Calculated properties

Ti2InN0.75C0.25 [P63/mmc], random alloy by r²SCAN → formation energy -1.1 eV per atom
SnK₄Si₇As₁₂ [C2/c], temperature: 300 by r²SCAN → lattice thermal conductivity along c at 300 K by the Boltzmann equation in r2SCAN 0.42 W/(m K)
AgYCa₂S₄ [P2/m] by r²SCAN → volume 22 Å³ per atom
In₅Se [P4/mmm] by r²SCAN (remark: metallic, and in good metals electrons carry most of the heat) → bulk over shear modulus 3.36, longitudinal sound speed 2.61 km/s, transverse sound speed 1.20 km/s, mean sound speed 1.36 km/s, Debye temperature 136 K, minimum lattice thermal conductivity 0.32 W/(m K)
CdAu₂GeTe₄ [I-42m] by HSE → theoretical band gap 0.0 eV
SnIn₃Ag₈ [R3m], in the Cu₈In₃Sn lattice by optPBE-vdW → density of states within about 0.4 eV of the Fermi level 0.253 states/eV per atom
ScCa₃Se₄ [Cmmm] by HSE → sizes of the largest moments within atomic spheres (Sc) 0.25 μB
PbZnCoF6 [P-31c] by r2SCAN+U → magnetisation 0.27 T
C₂H₂₀CuLi₂N₆O₂₂P₆ [P-1] by r2SCAN+rVV10 → distance to the next valence band of its spin 0.86 eV, distance to the valence top of the other spin 0.60 eV
InCoLa₃ [C2/m] by r²SCAN → mean Bader basin volume (La) 28.5 Å³, mean Bader basin volume (Co) 24.9 Å³, mean Bader basin volume (In) 40.2 Å³
barium cuprate (BaCuO₂) [P3₁21] by r²SCAN → magnetisation 0.18 T, spin polarisation at Fermi level -99 %
gamma-titanium monoaluminide, [001] axis strained uniaxially by -2% by GGA-PBEsol → volume 16 Å³ per atom
Sr4GaON3 [Pbca] by r²SCAN → bulk over shear modulus 1.75, longitudinal sound speed 4.98 km/s, transverse sound speed 2.83 km/s, mean sound speed 3.15 km/s, Debye temperature 360 K, minimum lattice thermal conductivity 0.87 W/(m K)
Mg₂CaAs₂ [P-3m1] by r2SCAN + SOC → undoped Seebeck coefficient (900 K) -296 μV/K
MgAgCsTe₂ [I-4m2], [100] axis strained uniaxially by +1.5% by r²SCAN → static dielectric constant 10
MoAgRb₂Br₆ [R-3m] by r2SCAN+U+rVV10 → energy above hull 10 meV/atom, density 4.51 g/cm³
indium monobismuthide (InBi) [P4/nmm], T/K = 300 by r2SCAN+rVV10 (remark: metallic, and in good metals electrons carry most of the heat; the lattice part leaves out scattering by electrons, so may be too high) → electronic thermal conductivity by Wiedemann Franz at 300 K (r2SCAN) 15 W/(m K), lattice thermal conductivity (a) 1.8 W/(m K), lattice thermal conductivity (b) 1.8 W/(m K), lattice thermal conductivity (c) 1.0 W/(m K) [observed: thermal conductivity = 0.011 W/(cm K)]
RhI3 [C2/m] by r2SCAN+rVV10 → hole mass (at 14° from [101]) 2.4 m_e, hole mass (at 14° from [10−1]) 4.1 m_e, hole mass (along b) 4.2 m_e
Ni₃Ge₂ [Pmma], neutral Ge vacancy, Wyckoff position 2e at (0.25, 0, 0.68), Ge-rich limit by r²SCAN (remark: ends as Ni on Ge's site beside a vacancy of Ni) → formation energy 1.8 eV
AlAuAg₂F₆ [C2/m] by HSE → theoretical least direct gap 3.11 eV, theoretical band gap with spin-orbit coupling 2.98 eV, theoretical least direct gap with spin-orbit coupling 3.09 eV
Ba3Ti2Se6 [I4/mmm], on the lattice of Ba3Ti2S6 by MACE-MPA-0 (machine-learned potential) → lowest optical phonon at the zone centre (negative if imaginary) 35.99 cm⁻¹
CmIn [P4/mmm] by r²SCAN → interband ε2 (0.5 eV) 44, interband ε2 (0.75 eV) 28, interband ε2 (1 eV) 23, interband ε2 (1.25 eV) 28, interband ε2 (1.5 eV) 25, interband ε2 (2 eV) 20
Rh₆NdGe₄ [P-6m2], at a pressure of 16 GPa by PBEsol+DMFT → largest lasting moment of a d shell in the paramagnet 0.049 μB, largest instantaneous moment of a d shell 1.181 μB, mass enhancement of the quasiparticles 1.086
alpha-elemental bismuth by GGA-PBEsol (remark: doubtful) → density of states within about 0.4 eV of the Fermi level 0.248 states/eV per atom
BiSeO₃Cl [Pnma], T/K = 300 by r²SCAN → frequency below which heat is carried in 100 nm grains (50%) 41 cm-1, frequency below which heat is carried in 100 nm grains (90%) 280 cm-1
laffittite (HgAgAsS₃) by r²SCAN → elastic constant (C44) 15.6 GPa, elastic constant (C55) 13.6 GPa, elastic constant (C66) 19.5 GPa, elastic constant (C15) 5.1 GPa, elastic constant (C25) -6.7 GPa, elastic constant (C35) -6.6 GPa
K2NiVS4 [Fddd] by r²SCAN → effective density of valence states at 300 K 2e+20 per cm³, distance to the next valence band of its spin 0.00 eV, distance to the valence top of the other spin 0.32 eV
MgAgF₆ [P-1] by r2SCAN and HSE06 → highest polar longitudinal frequency 640 cm-1
FeLi₅Si₂O₈ [C2] by r2SCAN+U → electron density of states mass 31 m_e, effective density of conduction states at 300 K 4.4e+21 per cm³, distance to the next conduction band of its spin 0.10 eV, hole mass 7.6 m_e, hole density of states mass 13 m_e, effective density of valence states at 300 K 1.2e+21 per cm³
AlMn₂YSmGe₂Si [Amm2] by r²SCAN → formation energy -0.6 eV per atom
NiCoMn₆ [P4/mmm] by r²SCAN → states at the Fermi level per eV per atom of its element (Mn 3d) 0.34, states at the Fermi level per eV per atom of its element (Co 3d) 0.19, states at the Fermi level per eV per atom of its element (Ni 3d) 0.18
Rh₂CoSr₂ [Immm] by r²SCAN → volume 22 Å³ per atom